Computed values

| crystal | symmetry | functional | result |
|---|---|---|---|
| tetragonal TiZnIn2 | P4/mmm | TM | conventional cell volume 72.50 Å³; number of formula units Z 1 |
| tetragonal Nb3Si2 | P4/mbm | r²SCAN | unit-cell volume (Z = 2) 158.7 Å³ |
| monoclinic Sb4SeSTe4 | Pm | rev-vdW-DF2 | unit-cell volume (10 atoms) 307.7 Å³ |
| hexagonal BN | P-6m2 | vdW-DF3-opt2 | unit cell volume (Z = 2) 35.20 Å³ |
| SiO2 | C2221 | PET-OMAD-S (machine-learned potential) | cell volume (24 atoms) 368.1 Å³ |
| monoclinic Sn3Ge | C2/m | PBEsol | volume of the unit cell 395.0 Å³; number of formula units Z 4 |
| rhombohedral Mg2Zn3Se3Te2 | R3m | SevenNet-0 (machine-learned potential) | unit-cell volume (hexagonal axes) 823.0 Å³; number of formula units Z 3 |
| hexagonal NbTiN2Br2 | P-6m2 | PBEsol | unit cell volume 106.1 Å³; number of formula units Z 1 |
| hexagonal HfAl2 | P6/mmm | r²SCAN | volume of the conventional unit cell (3 atoms) 52.35 Å³; volume per atom 17.45 Å³ |
| monoclinic WMoP2As2 | Cm | PET-OMat-S (machine-learned potential) | unit cell volume 191.7 Å³; number of formula units Z 2; volume per atom 15.97 Å³ |
| monoclinic Ni3S4 | C2/m | r²SCAN | cell volume 206.4 Å³; number of atoms in the cell 14 |
| tetragonal Cs4VSiP4 | P42/m | r²SCAN | volume of the unit cell 697.2 Å³; number of formula units Z 2; volume per atom 34.86 Å³ |
| Rh4Be5 | P-31m | r²SCAN | unit cell volume (Z = 2) 186.5 Å³ |
| orthorhombic Y3Sc4Pt4 | Immm | r²SCAN | volume of the unit cell 485.3 Å³; number of formula units Z 2 |
| cubic Co2FeAl | Fm-3m | EAM (force field) | conventional cell volume 194.5 Å³; number of formula units Z 4 |
| rhombohedral BaSr2CaZr2Ti2O12 | R3m | rigid-ion Morse (force field) | cell volume (hexagonal axes, 60 atoms) 794.5 Å³ |
| hexagonal Zr7Ni6B8 | P6/m | PBE | unit cell volume (Z = 1) 253.7 Å³; volume per atom 12.08 Å³ |
| Zr3Co4Si4 | Immm | PET-MAD-S 1.6 (machine-learned potential) | cell volume V (22 atoms) 307.2 Å³; volume per atom 13.96 Å³ |
| simple cubic Ge | Pm-3m | vdW-DF-C09 | unit cell volume (1 atom) 19.84 Å³; volume per atom 19.84 Å³ |
| trigonal GaSCl | P3m1 | PET-MAD-S 1.6+D3(BJ) (machine-learned potential) | conventional cell volume (Z = 1) 70.14 Å³; volume per atom 23.38 Å³ |
| orthorhombic Sr3ZnSn2 | Pnma | r²SCAN | unit cell volume (24 atoms) 813.6 Å³ |
| C6H2B2Cl2Se4 | P-1 | r2SCAN+D3(BJ) | conventional cell volume (Z = 1) 305.7 Å³; volume per atom 19.11 Å³ |
| tetragonal KBe4As3 | P4/mmm | LDA | volume of the unit cell (8 atoms) 131.2 Å³ |
| monoclinic CsRb3Au2Bi2 | Pm | mBEEF | cell volume V 342.2 Å³; number of atoms in the cell 8 |
| monoclinic In2GaN3 | Cm | PBEsol | volume of the conventional unit cell 336.4 Å³; number of atoms in the cell 24 |
| half-Heusler TiIrAs | F-43m | r²SCAN | cell volume V (12 atoms) 205.5 Å³ |
| monoclinic NaTlFe2O6 | P21 | r2SCAN+U | conventional cell volume 212.0 Å³; number of formula units Z 2; volume per atom 10.60 Å³ |
| tetragonal Na2Ca2SbBi | P4mm | SevenNet-0 (machine-learned potential) | conventional cell volume (6 atoms) 211.5 Å³; volume per atom 35.25 Å³ |
| orthorhombic YInO3 | Pnma | r2SCAN+D3(BJ)-ATM | cell volume V 256.9 Å³; number of formula units Z 4 |
| orthorhombic LiCrO2 | Cmcm | PBEsol | conventional cell volume (16 atoms) 138.7 Å³ |
| LaScIn2O6 | R-3 | SevenNet-l3i5+D3(BJ) (machine-learned potential) | unit cell volume (hexagonal axes) 455.7 Å³; number of formula units Z 3; volume per atom 15.19 Å³ |
| tetragonal PbSn4Se5 | I4/mmm | SevenNet-l3i5 (machine-learned potential) | unit cell volume 566.1 Å³; number of atoms in the cell 20 |